First-principles data

According to optPBE-vdW, BaSb [P63/mmc] has a unit-cell volume of 173.5 Å³ and a number of atoms in the cell of 4.